CoAl₃ [P6₃/mmc, #194] | r2SCAN meta-GGA | unit cell volume (8 atoms) 110.0 Å³
MAB phase Mn2AlB2 [Cmmm] | r2SCAN meta-GGA | volume of the conventional unit cell (Z = 2) 95.90 Å³
Ga₃AlP₂Sb₂ [P3m1, #156] | MS-PBEl | unit cell volume 198.3 Å³ | number of atoms in the cell 8
Bi₂TeSCl₂ [P3m1, #156] | r²SCAN+rVV10 | conventional cell volume 182.8 Å³ | number of atoms in the cell 6
K₂Na₂HfTe₄ [C222, #21] | HSE06 hybrid DFT | cell volume (18 atoms) 778.0 Å³
alpha-LiAlO₂ | PET-OMat-S (machine-learned potential) | unit cell volume (hexagonal axes, Z = 3) 99.08 Å³
CsCaSbCl₆ [P312, #149] | DFT-LDA | conventional cell volume 298.9 Å³ | number of formula units Z 1
BaSiF₆ [R-3m, #166] | r2SCAN meta-GGA | unit cell volume (hexagonal axes, Z = 3) 319.7 Å³